Calculated properties

crystal  space group  measured  functional  remark  enthalpy of formation [eV per atom]
YbAuBi  P63mc, hexagonal  -  r2SCAN+rVV10  -  -0.74
PdSn2S6  P-31m  -  HSE06+D3  -  -0.42
Ag2CdP2S6  C2/c  -  r2SCAN+rVV10  -  -0.39
C12H12Br2N4O3  P21  -  r2SCAN+rVV10  -  -0.23
Bi4Se7S  Cm, monoclinic  -  rMS-RPBEl  doubtful: it includes the strain energy of another functional's geometry  -0.17
AsPSe4  C2/c, monoclinic  -  r2SCAN+rVV10  -  0.03
LiNa3I4  I-42m, tetragonal  -  PET-MAD-S 1.6 (machine-learned potential)  -  -1.52
C7H3NO4Pb  P21/c, monoclinic  -  r2SCAN+rVV10  -  -0.55
KAlSe2  C2/c  -  r2SCAN+rVV10  -  -1.31
Li2ZnBr2Cl2  Cmm2  -  r2SCAN+D3(BJ)  -  -1.70
Na2PuBr6  Pnnm, orthorhombic  -  r2SCAN+rVV10  -  -1.68
Hf3TaAs  Pm-3m, cubic  -  DFT (PBEsol)  -  0.40
Y8C3Te2  P-1, triclinic  -  DFT (r2SCAN)  -  -0.72
ThPS  P4/nmm, tetragonal  -  DFT (r2SCAN)  -  -1.76
SrGeSeO6  P312, trigonal  -  SevenNet-l3i5 (machine-learned potential)  -  -1.60
CsRbAgCl7  I-4m2, tetragonal  -  DFT (PBEsol)  -  -1.03
sodium metaborate (NaBO2)  R-3c, rhombohedral  formation enthalpy -975.7 kJ/mol (298 K)  DFT (r2SCAN)  -  -2.44
TiMoSb4  Cm  -  DFT (r2SCAN)  -  -0.22
InNbO3  R-3, rhombohedral  -  DFT (r2SCAN)  -  -2.30
Pd4CuSn  C2/m, monoclinic  -  hybrid DFT (HSE06)  doubtful: it includes the strain energy of another functional's geometry  -0.49
Hg4ZnS4Te  Imm2  -  DFT-LDA  -  -0.34
IrPt3Ge4  P21/m, monoclinic  -  DFT (r2SCAN)  -  -0.46
Fe8Ag  I4/mmm, tetragonal  -  DFT (PBEsol)  -  0.18
La5Ag4Zn  P4/mmm  -  OFR2  doubtful: it includes the strain energy of another functional's geometry  -0.26
MnP-type palladium monogermanide  Pnma, orthorhombic  -  LAK  -  -0.29
Co7As  P-6m2  -  DFT (r2SCAN)  -  0.07
lead palladium oxide (PbPdO2)  Imma, orthorhombic  -  r2SCAN+rVV10  -  -0.97
Hf3Rh2Cu  P4/mmm  -  SevenNet-l3i5 (machine-learned potential)  doubtful: it relaxed to a cell whose proportions differ from the given one's by over 8%  -0.65
FeAuSb4  P2/m, monoclinic  -  SevenNet-l3i5 (machine-learned potential)  -  -0.08
Cs6HgBr5  C2/m, monoclinic  -  r2SCAN+rVV10  -  -1.65
chalcopyrite copper aluminum diselenide  -  -  DFT (PBE)  -  -0.63
marcasite-type ruthenium diphosphide  -  -  DFT (PBE)  -  -0.64